Simulation summary

Calculations on RbPrCdTe3 [Cmcm, no. 63] with G₀W₀@r2SCAN (remark: 4f levels left out) yield a theoretical band gap by G0W0 of 2.80 eV.
With r2SCAN+U, we obtain for Rb3Sr2UO6 [C2/m, no. 12] a sizes of spin moments (with spin-orbit coupling, U) of 0.85 μB and a net spin moment (with spin-orbit coupling) of 0.94 μB per formula unit.
With DFT-r2SCAN, we obtain for TiFeZn4 [F-43m, no. 216] a mean Bader basin volume (Ti) of 11.9 Å³, a mean Bader basin volume (Fe) of 15.4 Å³ and a mean Bader basin volume (Zn) of 14.1 Å³.
Calculations on platinum disulfide (PtS2) [Pbca, no. 61] with r2SCAN+rVV10 yield a gap slope with pressure of -128 meV/GPa, a theoretical gap slope with log volume of 4.26 eV, a theoretical least direct gap slope with log volume of 6.16 eV and a hydrostatic bulk modulus of 33.3 GPa.
With r2SCAN+rVV10, we obtain for a (010)-oriented surface of GaAl4Sb5 [Imm2, no. 44] (terminated by GaSb over AlSb, from the bulk band edges) a surface ionization energy of 4.96 eV.
With DFT-r2SCAN, we obtain for MgAu4Zn2Al [R-3m, no. 166] a colour CIELAB (L*) of 89, a colour CIELAB (a*) of 0.00, a colour CIELAB (b*) of -5 and a colour CIELAB (C*) of 5.
With DFT-r2SCAN, we obtain for SrAl2Si2O8 [C2/c] a change of the mean refractive index with pressure of 2.60 10⁻³ per GPa, a largest acousto-optic figure of merit for longitudinal sound of 0.55 10⁻¹⁵ s³/kg and a largest Brillouin figure n⁷p²/ρv of 40.3 10⁻⁹ m² s/kg.
With DFT-r2SCAN, we obtain for CaAg4O3 [P-1, no. 2] a density of 6.45 g/cm³, an energy above competing phases of 73 meV/atom and a cohesive energy of 3.62 eV/atom.
Calculations on holes in thorium oxyselenide (ThOSe) [P4/nmm, no. 129] with r2SCAN + spin-orbit coupling (remark: The undoped crystal's own electrons and holes change the coefficient by 10 μV/K or more up to 10¹⁸ per cm³ at 900 K, and the second set's often at heavier doping and lower temperature too. Those values hang on the gap, and on giving electrons and holes the same relaxation time. r2SCAN usually makes a gap too narrow. HSE06 gives these bands a gap of 1.36 eV) yield a Seebeck coefficient at 300 K (doping 1e+18 per cm³) of 391 μV/K, a Seebeck coefficient at 300 K (doping 1e+19 per cm³) of 209 μV/K, a Seebeck coefficient at 300 K (doping 1e+20 per cm³) of 99 μV/K and a Seebeck coefficient at 300 K (doping 1e+21 per cm³) of 29 μV/K.
With r2SCAN+rVV10, we obtain for SrAg2GeS4 [I222] a theoretical smallest direct gap of 0.978 eV.
With r2SCAN+rVV10, we obtain for glassy B60N40 (at.%, density 2.316 g/cm³) (remark: a learned potential made the glass) a pressure of -0.7 GPa.
With DFT-PBEsol, we obtain for NaScSe2 [P63/mmc] a volume of 22.7 Å³/atom.
Calculations on glassy (SnO2)0.695(Ga2O3)0.198(GeO2)0.108 with r2SCAN with HSE06's shift (remark: a learned potential made the glass) yield a refractive index at 633 nm of 2.006.
Calculations on LuBiO3 [R3c, no. 161] with DFT-r2SCAN yield an electron mass (in the ab plane) of 0.83 m_e and an electron mass (along c) of 0.67 m_e.
With r2SCAN with HSE06 band edges, we obtain for N vacancy in Zn3WN4 [Pmn21] (site 2a at 0 0.14 0.62, in equilibrium with the phases into which the crystal would decompose) (remark: further charges may be stable) a formation energy with Fermi level at valence band top (charge +3) of -0.22 eV, a formation energy with Fermi level at valence band top (charge +2) of -0.31 eV, a formation energy with Fermi level at valence band top (charge +1) of 0.27 eV, a formation energy with Fermi level at valence band top (charge 0) of 2.65 eV, a formation energy with Fermi level at valence band top (charge -1) of 5.39 eV and a formation energy with Fermi level at valence band top (charge -2) of 8.66 eV.
With DFT-r2SCAN, we obtain for the HfNi/ZrO2 interface (remark: a learned potential made the glass; this method failed a lab check: effective work function on HfO₂) an effective work function of 3.71 eV.